Computed values

r2SCAN run on ZrSi2 [Fddd, no. 70], (1 1 1) surface, outermost layer Si, subsurface Si and Zr finished: WF = 4.34 eV [measured: ZrSi2 (Cmcm): work function = 3.9 eV]
r2SCAN run on Ti3SiO [Cmcm, no. 63], (0 1 0) surface, outermost layer 2 Ti, subsurface Si finished: WF = 3.72 eV